r2SCAN+U predicts that Tl2Fe(SO4)2·6H2O (P21/c) has a volume of the unit cell of 683.2 Å³ and a number of formula units Z of 2.
r2SCAN+rVV10 gives CsTi₆InSnBi₄ (R3m) a volume of the conventional unit cell (hexagonal axes, Z = 3) of 1031 Å³.
HSE06 gives ScTiO (scandium titanium oxide) (P4/nmm) a volume of the unit cell (Z = 2) of 78.99 Å³.
SevenNet-l3i5 (machine-learned potential) predicts that HfTaNbSi3 (I4mm) has a volume of the unit cell of 214.1 Å³ and a number of formula units Z of 2.